We ran r²SCAN on cubic ZnIr₂Te₄ [Fd-3m] and found that its unit cell volume is 1424 Å³ and its number of atoms in the cell is 56.
We ran HSE06 on orthorhombic Mn₃Sn₂Al [Cmmm] (remark: not the ground state) and found that its conventional cell volume is 236.5 Å³, its number of formula units Z is 2 and its volume per atom is 19.71 Å³.
We ran r2SCAN+rVV10 on triclinic TiO₂(HF)·H₂O [P-1] and found that its cell volume V (Z = 2) is 137.8 Å³.
We ran HSE06 on monoclinic MgZn₃STe₃ [Pm] and found that its cell volume V is 220.3 Å³ and its number of formula units Z is 1.